Computed values

DFT (r2SCAN) gives Au$_{4}$AgCu$_{7}$ in No. 12 a ρλ product along the least favorable axis of 13.6 ×10⁻¹⁶ Ω m².
DFT (r2SCAN) predicts that CuSc$_{2}$Tm in No. 62 has a ρλ product along the least favorable axis of 53.6 ×10⁻¹⁶ Ω m².
DFT (r2SCAN) predicts that AlAu$_{4}$La in No. 65 has a ρλ product along the least favorable axis of 16.8 ×10⁻¹⁶ Ω m².
r2SCAN+rVV10 gives Eu$_{2}$Cl$_{5}$ in No. 15 a ρλ product along the least favorable axis of 270 ×10⁻¹⁶ Ω m² and a current spin polarisation P of 100 %.
DFT (r2SCAN) gives GaInPt$_{2}$ in No. 11 a ρλ product along the least favorable axis of 21.7 ×10⁻¹⁶ Ω m².
DFT (r2SCAN) predicts that Au$_{2}$PdBa$_{5}$O in No. 36 has a ρλ product along the least favorable axis of 70.0 ×10⁻¹⁶ Ω m².
DFT (r2SCAN) predicts that In$_{3}$Mo$_{2}$V$_{4}$C$_{3}$ in No. 15 has a ρλ product along the least favorable axis of 25.1 ×10⁻¹⁶ Ω m².
DFT (r2SCAN) gives ThIrAl in P-62m a ρλ product along the least favorable axis of 28.8 ×10⁻¹⁶ Ω m².
DFT (r2SCAN) predicts that CoYSi in No. 129 has a ρλ product along the least favorable axis of 53.8 ×10⁻¹⁶ Ω m².
DFT (r2SCAN) gives RhMgAs in No. 129 a ρλ product along the least favorable axis of 21.6 ×10⁻¹⁶ Ω m² and a current spin polarisation P of 13 %.
DFT (r2SCAN) predicts that MgAuZn in I4mm has a ρλ product along the least favorable axis of 10.4 ×10⁻¹⁶ Ω m².
r2SCAN+rVV10 gives NiPt5Se12 in C2/m a ρλ product along the least favorable axis of 289 ×10⁻¹⁶ Ω m².
DFT (r2SCAN) gives AgIr$_{3}$Sc$_{4}$ in No. 166 a ρλ product along the least favorable axis of 12.7 ×10⁻¹⁶ Ω m².
DFT (r2SCAN) gives Sn$_{2}$PtCs in No. 63 a ρλ product along the least favorable axis of 76.4 ×10⁻¹⁶ Ω m².
DFT (r2SCAN) gives In$_{2}$Sr$_{8}$Ba in No. 12 a ρλ product along the least favorable axis of 77.9 ×10⁻¹⁶ Ω m² and a current spin polarisation P of 11 %.
DFT (r2SCAN) gives Y3Ga5Al6 in Pmmn a ρλ product along the least favorable axis of 35.3 ×10⁻¹⁶ Ω m².
DFT (r2SCAN) gives AlMn$_{6}$Si in No. 123 a ρλ product along the least favorable axis of 55.8 ×10⁻¹⁶ Ω m² and a current spin polarisation P of 2 %.
r2SCAN+rVV10 predicts that Ta2TeS3 in Imm2 has a ρλ product along the least favorable axis of 353 ×10⁻¹⁶ Ω m².
DFT (r2SCAN) predicts that Y2Mg6Zr in P6/mmm has a ρλ product along the least favorable axis of 23.0 ×10⁻¹⁶ Ω m² and a current spin polarisation P of -17 %.
DFT (r2SCAN) gives Ca2Ag3ZnGa4 in P-4m2 a ρλ product along the least favorable axis of 15.7 ×10⁻¹⁶ Ω m².
DFT (r2SCAN) gives Sn$_{4}$CuPt$_{3}$Ca$_{2}$ in No. 115 a ρλ product along the least favorable axis of 34.8 ×10⁻¹⁶ Ω m².
DFT (r2SCAN) predicts that Pd$_{3}$BaAs in No. 129 has a ρλ product along the least favorable axis of 24.0 ×10⁻¹⁶ Ω m².
DFT (r2SCAN) predicts that BiNbZr in No. 139 has a ρλ product along the least favorable axis of 35.9 ×10⁻¹⁶ Ω m².
DFT (r2SCAN) predicts that Hf2FeSi2 in P4/mbm has a ρλ product along the least favorable axis of 24.3 ×10⁻¹⁶ Ω m².
DFT (r2SCAN) predicts that NbLa$_{2}$BaN$_{4}$ in No. 63 has a ρλ product along the least favorable axis of 42.1 ×10⁻¹⁶ Ω m².
DFT (r2SCAN) gives CuPd$_{3}$Ba$_{2}$Ge$_{4}$ in No. 115 a ρλ product along the least favorable axis of 39.5 ×10⁻¹⁶ Ω m².
DFT (r2SCAN) predicts that In$_{2}$Pd$_{3}$Sc in No. 164 has a ρλ product along the least favorable axis of 16.0 ×10⁻¹⁶ Ω m².
DFT (r2SCAN) predicts that Ru$_{2}$CaBaGe$_{2}$ in No. 99 has a ρλ product along the least favorable axis of 40.8 ×10⁻¹⁶ Ω m².
DFT (r2SCAN) gives CuPtPd$_{14}$ in No. 38 a ρλ product along the least favorable axis of 10.8 ×10⁻¹⁶ Ω m² and a current spin polarisation P of 15 %.
DFT (r2SCAN) gives Al$_{8}$Ga in No. 139 a ρλ product along the least favorable axis of 6.43 ×10⁻¹⁶ Ω m².
DFT (r2SCAN) predicts that NbHf in No. 11 has a ρλ product along the least favorable axis of 10.5 ×10⁻¹⁶ Ω m².
DFT (r2SCAN) gives Ga$_{3}$Fe$_{5}$Ge$_{2}$ in No. 63 a ρλ product along the least favorable axis of 45.6 ×10⁻¹⁶ Ω m².